Formula	Symmetry	Case	Functional	Result
tetragonal Rh2Ni	I4/mmm	-	DFT (r2SCAN)	theoretical density 11.31 g/cm³; energy above the lowest-energy combination of other phases 51 meV per atom; cohesion energy 5.13 eV per atom; density of states at the Fermi energy 1.30 per eV per atom
triclinic CoLaN3	P-1	-	DFT (r2SCAN)	bulk modulus B 58.2 GPa
Sr2SbH	P4/nmm	-	WC	formation enthalpy -1.05 eV per atom
tetragonal HgMgSi2P4	I-4	-	DFT-PBEsol	one-third of the trace of the high-frequency dielectric tensor 11.21; isotropically averaged refractive index n(λ → ∞) 3.347
tetragonal GaCuAc2O6	P4/mmm	-	DFT (r2SCAN)	TN 489 K; T_ord (mean field) 833 K; Curie–Weiss θ -636 K; magnon energy bandwidth 463 meV; fastest spin-wave speed 180 km/s; min. magnon speed 41 km/s
orthorhombic SnAg2SrSe4	I222	-	r²SCAN+rVV10 and r²SCAN	elastic stiffness C44 13.5 GPa; elastic stiffness C55 15.1 GPa; elastic stiffness C66 15.7 GPa
tetragonal Rh4HfLa2Ge3	P-4m2	biaxially strained by +2% in the (100) plane	DFT (r2SCAN)	density of states within about 0.2 eV of the Fermi energy 0.504 states/eV per atom; energy relative to the unstrained structure 8.007 meV per atom; mean biaxial stress (tension positive) 3.265 GPa
La4Ni3Ag	Pmm2	-	DFT (r2SCAN)	imaginary part of the dielectric constant due to interband transitions at 0.5 eV 64; imaginary part of the dielectric constant due to interband transitions at 0.75 eV 33; imaginary part of the dielectric constant due to interband transitions at 1 eV 28; imaginary part of the dielectric constant due to interband transitions at 1.25 eV 23; imaginary part of the dielectric constant due to interband transitions at 1.5 eV 22; imaginary part of the dielectric constant due to interband transitions at 2 eV 20